Computed values

Cu3Fe2W2O12 in Pn-3; r²SCAN+U; magnetization M: 0.4 Bohr magnetons per atom